Calculated properties

According to r2SCAN+rVV10, Rb3Ag3P2 (space group R-3m, No. 166) (300 K) has a phonon thermal conductivity of 0.91 W/m-K, a κ_L (isotopically pure) of 0.92 W/m-K, a κ_lat (grain size 100 nm) of 0.78 W/m-K, a thermal diffusivity of the lattice of 0.64 mm²/s, a volumetric specific heat at constant volume of 1.43 MJ/(m³ K) and a heat-capacity-weighted anharmonic phonon linewidth as a percentage of frequency of 2.9.
At the DFT (r2SCAN) level, Ti2Pt2InBi (space group I-42d, No. 122) (600 K) shows a lattice thermal conductivity κ_L in the a direction of 4.1 W/m-K, a κ_ph ∥ b of 4.1 W/m-K and a lattice thermal conductivity along [001] of 3.8 W/m-K.
At the r2SCAN+U+rVV10 level, CsW3Cl9 (space group P-3, No. 147) (600 K) shows a lattice thermal conductivity κ_L in the a direction of 0.34 W/m-K, a κ_ph ∥ b of 0.34 W/m-K and a lattice thermal conductivity along [001] of 0.32 W/m-K.
According to DFT (r2SCAN), La2O3 (lanthanum sesquioxide) (space group R-3c, No. 167) (600 K) has a lattice thermal conductivity κ_L in the a direction of 3.0 W/m-K, a κ_ph ∥ b of 3.0 W/m-K and a lattice thermal conductivity along [001] of 2.4 W/m-K.
According to DFT (r2SCAN), Zn3CrN4 (space group Pmn2_1, No. 31) (600 K) has a lattice thermal conductivity κ_L in the a direction of 13 W/m-K, a κ_ph ∥ b of 12 W/m-K and a lattice thermal conductivity along [001] of 13 W/m-K.
At the r2SCAN+U level, NiCoP4O12 (cobalt nickel cyclotetraphosphate) (space group C2/c, No. 15) (300 K) shows a phonon thermal conductivity of 1.9 W/m-K, a κ_L (isotopically pure) of 1.9 W/m-K, a κ_lat (grain size 100 nm) of 1.6 W/m-K, a thermal diffusivity of the lattice of 0.84 mm²/s and a volumetric specific heat at constant volume of 2.24 MJ/(m³ K).
At the r2SCAN+U level, LaFeTeO6 (space group P-31c, No. 163) (600 K) shows a phonon thermal conductivity of 3.1 W/m-K, a κ_L (isotopically pure) of 3.1 W/m-K, a κ_lat (grain size 100 nm) of 2.7 W/m-K, a thermal diffusivity of the lattice of 1.1 mm²/s, a volumetric specific heat at constant volume of 2.81 MJ/(m³ K) and a heat-capacity-weighted anharmonic phonon linewidth as a percentage of frequency of 3.2.
According to r2SCAN+rVV10, ErSeI (space group Pmmn, No. 59) (300 K) has a lattice thermal conductivity κ_L in the a direction of 4.1 W/m-K, a κ_ph ∥ b of 3.3 W/m-K and a lattice thermal conductivity along [001] of 0.57 W/m-K.
At the r2SCAN+rVV10 level, ordered Sc2Te2.5Se0.5 (space group C2/m, No. 12) (300 K) shows a phonon thermal conductivity of 2.7 W/m-K, a κ_L (isotopically pure) of 2.8 W/m-K, a κ_lat (grain size 100 nm) of 1.9 W/m-K, a thermal diffusivity of the lattice of 1.9 mm²/s, a volumetric specific heat at constant volume of 1.40 MJ/(m³ K) and a heat-capacity-weighted anharmonic phonon linewidth as a percentage of frequency of 1.7.
At the r2SCAN+rVV10 level, AcHICl (space group R3m) (at 300 K) shows a lattice thermal conductivity κ_L in the a direction of 5.9 W/m-K, a κ_ph ∥ b of 5.9 W/m-K and a lattice thermal conductivity along [001] of 0.93 W/m-K.
At the DFT (r2SCAN) level, TaMnCoGa (space group F-43m, No. 216) (300 K) shows a phonon thermal conductivity of 20 W/m-K, a κ_L (isotopically pure) of 21 W/m-K, a κ_lat (grain size 100 nm) of 12 W/m-K, a thermal diffusivity of the lattice of 6.8 mm²/s, a volumetric specific heat at constant volume of 2.96 MJ/(m³ K) and a heat-capacity-weighted anharmonic phonon linewidth as a percentage of frequency of 0.36.
According to DFT (r2SCAN), HfTiSi2O8 (space group I-4m2) (at 300 K) has a phonon thermal conductivity of 10 W/m-K, a κ_L (isotopically pure) of 10 W/m-K, a κ_lat (grain size 100 nm) of 7.0 W/m-K, a thermal diffusivity of the lattice of 3.8 mm²/s, a volumetric specific heat at constant volume of 2.69 MJ/(m³ K) and a heat-capacity-weighted anharmonic phonon linewidth as a percentage of frequency of 1.5.
According to DFT (r2SCAN), Cu2GeS3 (copper germanium sulphide) (space group Imm2, No. 44) (300 K) has a phonon thermal conductivity of 7.1 W/m-K, a κ_L (isotopically pure) of 7.1 W/m-K, a κ_lat (grain size 100 nm) of 3.3 W/m-K, a thermal diffusivity of the lattice of 3.4 mm²/s, a volumetric specific heat at constant volume of 2.05 MJ/(m³ K) and a heat-capacity-weighted anharmonic phonon linewidth as a percentage of frequency of 3.1. Experimentally, Cu2GeS3 (high-temperature modification, F-43m) has a thermal conductivity of 1.2 W/(m K) (sample with excess S).
At the r2SCAN+rVV10 level, BaUP2S8 (space group P4_2/mbc, No. 135) (300 K) shows a lattice thermal conductivity κ_L in the a direction of 1.4 W/m-K, a κ_ph ∥ b of 1.4 W/m-K and a lattice thermal conductivity along [001] of 2.2 W/m-K.
At the DFT (r2SCAN) level, Ga2GeO4 (space group Ama2, No. 40) (600 K) shows a lattice thermal conductivity κ_L in the a direction of 1.7 W/m-K, a κ_ph ∥ b of 1.7 W/m-K and a lattice thermal conductivity along [001] of 2.8 W/m-K.
At the DFT (r2SCAN) level, BaLa2Ta2N6 (space group I4/mmm, No. 139) (600 K) shows a phonon thermal conductivity of 2.8 W/m-K, a κ_L (isotopically pure) of 2.8 W/m-K, a κ_lat (grain size 100 nm) of 2.5 W/m-K, a thermal diffusivity of the lattice of 1.2 mm²/s, a volumetric specific heat at constant volume of 2.41 MJ/(m³ K) and a heat-capacity-weighted anharmonic phonon linewidth as a percentage of frequency of 6.4.
According to DFT (r2SCAN), ZnO (zinc monoxide) (space group P6_3mc, No. 186) (300 K) has a lattice thermal conductivity κ_L in the a direction of 36 W/m-K, a κ_ph ∥ b of 36 W/m-K and a lattice thermal conductivity along [001] of 32 W/m-K. Experimentally, ZnO (wurtzite, P63mc) has a thermal conductivity of 60 W/(m K) (in the basal plane) and a thermal conductivity of 69 W/(m K) (along c).
According to r2SCAN+U, ZnMnGeO4 (space group Pnma, No. 62) (300 K) has a phonon thermal conductivity of 3.2 W/m-K, a κ_L (isotopically pure) of 3.3 W/m-K, a κ_lat (grain size 100 nm) of 2.5 W/m-K, a thermal diffusivity of the lattice of 1.2 mm²/s, a volumetric specific heat at constant volume of 2.75 MJ/(m³ K) and a heat-capacity-weighted anharmonic phonon linewidth as a percentage of frequency of 4.3.
According to r2SCAN+rVV10, Rb2TeSe4 (space group C2/m) (at 300 K) has a phonon thermal conductivity of 0.98 W/m-K, a κ_L (isotopically pure) of 0.99 W/m-K, a κ_lat (grain size 100 nm) of 0.84 W/m-K, a thermal diffusivity of the lattice of 0.77 mm²/s, a volumetric specific heat at constant volume of 1.27 MJ/(m³ K) and a heat-capacity-weighted anharmonic phonon linewidth as a percentage of frequency of 3.5.
At the r2SCAN+U level, CrSbO4 (chromium antimonate) (space group Cmmm, No. 65) (600 K) shows a lattice thermal conductivity κ_L in the a direction of 19 W/m-K, a κ_ph ∥ b of 15 W/m-K and a lattice thermal conductivity along [001] of 32 W/m-K.
According to r2SCAN+U, Ag2NiMnO4 (space group P2/m) (at 600 K) has a lattice thermal conductivity κ_L in the a direction of 6.9 W/m-K, a κ_ph ∥ b of 10 W/m-K and a lattice thermal conductivity along [001] of 11 W/m-K.
At the DFT (r2SCAN) level, KNaEuTaO5 (space group P4/nmm) (at 300 K) shows a phonon thermal conductivity of 3.1 W/m-K, a κ_L (isotopically pure) of 3.1 W/m-K, a κ_lat (grain size 100 nm) of 2.2 W/m-K, a thermal diffusivity of the lattice of 1.4 mm²/s, a volumetric specific heat at constant volume of 2.28 MJ/(m³ K) and a heat-capacity-weighted anharmonic phonon linewidth as a percentage of frequency of 3.6.
According to DFT (r2SCAN), half-Heusler ScPdSb (space group F-43m, No. 216) (300 K) has a phonon thermal conductivity of 13 W/m-K, a κ_L (isotopically pure) of 14 W/m-K, a κ_lat (grain size 100 nm) of 7.5 W/m-K, a thermal diffusivity of the lattice of 7.1 mm²/s, a volumetric specific heat at constant volume of 1.85 MJ/(m³ K) and a heat-capacity-weighted anharmonic phonon linewidth as a percentage of frequency of 0.47.
At the DFT (r2SCAN) level, NaLuS2 (sodium lutetium sulfide) (space group R-3m, No. 166) (600 K) shows a lattice thermal conductivity κ_L in the a direction of 2.6 W/m-K, a κ_ph ∥ b of 2.6 W/m-K and a lattice thermal conductivity along [001] of 1.1 W/m-K.